formula, symmetry, method, result
rhombohedral AlZnCuSr, R3m, r2SCAN meta-GGA, quadrupole coupling size (Cu) 21.8 MHz; highest NQR line (Cu) 10.9 MHz; field gradient Vzz (Zn) 7.38 ×10²¹ V/m²; field gradient's asymmetry (Zn) 0.00; quadrupole coupling size (Zn) 21.8 MHz; highest NQR line (Zn) 6.53 MHz
orthorhombic Zn6CuTi, Amm2, r2SCAN meta-GGA, quadrupole coupling size (Cu) 7.09 MHz; highest NQR line (Cu) 3.57 MHz
rhombohedral ScCl3, R-3, r²SCAN+rVV10, quadrupole coupling size (Cl) 10.7 MHz; highest NQR line (Cl) 5.47 MHz
triclinic RuCrLaO6, P-1, r²SCAN+U, quadrupole coupling size (Ru) 70.8 MHz; highest NQR line (Ru) 20.9 MHz
tetragonal VScGe, I4/mmm, r2SCAN meta-GGA, quadrupole coupling size (V) 0.505 MHz; highest NQR line (V) 0.108 MHz; field gradient Vzz (Ge) -0.05 ×10²¹ V/m²; field gradient's asymmetry (Ge) 0.00; quadrupole coupling size (Ge) 0.222 MHz; highest NQR line (Ge) 0.037 MHz
triclinic Mn2BiKCl8, P-1, r²SCAN+U+rVV10, quadrupole coupling size (Bi) 43.1 MHz; highest NQR line (Bi) 7.00 MHz; field gradient Vzz (Mn) 2.53 ×10²¹ V/m²; field gradient's asymmetry (Mn) 0.80; quadrupole coupling size (Mn) 20.2 MHz; highest NQR line (Mn) 5.51 MHz
triclinic RbAsIF3, P-1, r2SCAN meta-GGA, quadrupole coupling size (As) 173 MHz; highest NQR line (As) 86.6 MHz; field gradient Vzz (I) -7.57 ×10²¹ V/m²; field gradient's asymmetry (I) 0.87; quadrupole coupling size (I) 126 MHz; highest NQR line (I) 34.0 MHz
orthorhombic RhNi2Ca2, Immm, r2SCAN meta-GGA, quadrupole coupling size (Ni) 11.0 MHz; highest NQR line (Ni) 6.00 MHz; field gradient Vzz (Rh) 3.32 ×10²¹ V/m²; field gradient's asymmetry (Rh) 0.82
tetragonal Pd4MgSr2As3, P-4m2, r2SCAN meta-GGA, quadrupole coupling size (Mg) 2.10 MHz; highest NQR line (Mg) 0.631 MHz
HT-PtTiGe, -, r2SCAN meta-GGA, quadrupole coupling size (Ge) 13.8 MHz; highest NQR line (Ge) 2.26 MHz
cubic Sc2Cd3Ge3O12, Ia-3d, r2SCAN meta-GGA, quadrupole coupling size (O) 5.22 MHz; highest NQR line (O) 1.56 MHz
orthorhombic TiInCuSe2S, Cmcm, r2SCAN meta-GGA, quadrupole coupling size (In) 37.2 MHz; highest NQR line (In) 6.00 MHz; field gradient Vzz (Ti) -1.87 ×10²¹ V/m²; field gradient's asymmetry (Ti) 0.61; quadrupole coupling size (Ti) 11.2 MHz; highest NQR line (Ti) 2.31 MHz